Ba2IPdRh (space group P-6m2) by r²SCAN+rVV10 => unit-cell volume (Z = 1) 161.4 Å³